Simulation summary

formula  symmetry  case  theory  remark  result
GdTiGe  No. 139  -  r2SCAN meta-GGA  metallic, and in good metals electrons carry most of the heat  B/G 1.55; P-wave velocity VP 4.79 km s⁻¹; transverse elastic wave velocity vt 2.82 km s⁻¹; Debye-averaged speed of sound 3.13 km s⁻¹; θD 335 K; κL,min 0.75 W/m·K
CsKNa2TeSe  Pm  -  GW (G0W0@PBEsol)  -  calculated energy gap 3.16 eV
Pb5HgSe6  No. 12  (001) plane strained biaxially by +1.5%  r2SCAN meta-GGA  -  strain energy per atom 2.527 meV/atom; average in-plane normal stress (+ tensile, − compressive) 0.955 GPa
CdGa2GeO6  No. 15  -  DFT (PBEsol)  doubtful  orientationally averaged effective hole mass (harmonic average) 7.765 m_e
C6H16Cl6N4O4Re  No. 2  -  r2SCAN+rVV10  -  electron effective mass me* (11° off the b-axis) 5.5 m_e; conduction-band effective mass at 21° from the a axis 9.2 m_e
NiAuSn2  Pmmn  (010) surface, 9.0 Å film  DFT (PBEsol)  -  calculated energy gap 0.00 eV
K2YBiSe3S  No. 6  -  r2SCAN meta-GGA  -  ε∞ (isotropic average) 6.050; directionally averaged long-wavelength refractive index 2.460
C14H22Cd2N6O12  No. 2  -  r2SCAN+rVV10  -  mean atomic volume 9.3 A^3/atom
CsAcSe2  R-3m  -  r2SCAN+rVV10  -  n(Cs 5p) per atom summed over filled states 6.0; band center ε_5p − E_VBM of occupied Cs states -7.64 eV; n(Ac 6d) per atom summed over filled states 1.7; n(Ac 5f) per atom summed over filled states 0.4; band center ε_5f − E_VBM of occupied Ac states -1.73 eV; n(Se 4p) per atom summed over filled states 4.8
ordered PbGe0.5Si4.5  No. 156  -  DFT (PBEsol)  -  average DOS within approximately ±0.4 eV of the Fermi level 0.212 states/eV per atom; Hill-averaged shear modulus GH 33.49 GPa; VRH-averaged elastic modulus E 87.01 GPa; elastic stiffness coefficient c11 117.8 GPa; elastic stiffness coefficient c12 55.01 GPa; elastic stiffness coefficient c13 41.19 GPa
SrCa7Mn7TiO21  No. 1  -  r2SCAN+U  -  magnetic moment per atom 0.51 μB per atom
Rh4Co  No. 87  -  BEEF-vdW  -  average DOS within approximately ±0.4 eV of the Fermi level 1.417 states/eV per atom; spin polarization near the Fermi level -3.26 %; largest on-site spin moment 1.659 μB